compound & symmetry & method & result \\
\hline
tetragonal Ba$_4$SbSe$_2$Br & #139 & optB88-vdW & volume of the unit cell 637.8 Å³; number of formula units Z 2 \\
YB6 & Pm-3m & DFT-PBEsol & volume of the unit cell (Z = 1) 67.70 Å³; volume per atom 9.671 Å³ \\
RhCu & P4/mmm & DFT (LDA) & volume of the unit cell (Z = 1) 24.61 Å³; volume per atom 12.30 Å³ \\
orthorhombic Y$_3$In$_4$AlN$_8$ & #21 & DFT-PBEsol & volume of the unit cell (32 atoms) 408.1 Å³ \\
hexagonal Ag$_3$AlB$_8$ & #191 & MACE-MPA-0 (machine-learned potential) & volume of the unit cell (Z = 1) 117.0 Å³ \\
Heusler ScCu$_2$In & #225 & DFT-PBEsol & volume of the unit cell 252.0 Å³; number of atoms in the cell 16; volume per atom 15.75 Å³ \\
Ge2O3 & R-3 & r2SCAN+rVV10 & volume of the unit cell (hexagonal axes, 30 atoms) 394.5 Å³ \\
trigonal Mg$_7$Ag$_2$ & #164 & DFT-r2SCAN & volume of the unit cell (Z = 1) 181.8 Å³ \\
trigonal Zr$_2$TlPbP & #156 & r2SCAN+rVV10 & volume of the unit cell 117.0 Å³; number of atoms in the cell 5 \\
tetragonal LiCa$_{10}$In & #139 & DFT-r2SCAN & volume of the unit cell 921.8 Å³; number of atoms in the cell 24 \\
TiMnAl2 & P4/mmm & DFT-r2SCAN & volume of the unit cell (Z = 1) 59.76 Å³ \\
rhombohedral PtCo$_2$Ni$_2$Si$_{10}$ & #160 & DFT-PBEsol & volume of the unit cell (hexagonal axes, 45 atoms) 598.6 Å³ \\
Ca2MnGa3 & P63/mmc & DFT-r2SCAN & volume of the unit cell 241.7 Å³; number of atoms in the cell 12 \\
tetragonal Cs$_2$Mg$_2$PAs & #99 & PET-OMAD-S (machine-learned potential) & volume of the unit cell (6 atoms) 173.9 Å³ \\
monoclinic BiFePbO$_5$ & #12 & PBE+U & volume of the unit cell (Z = 4) 477.1 Å³ \\
Ag2SnF6 & P-31m & SG4 & volume of the unit cell (Z = 1) 139.4 Å³ \\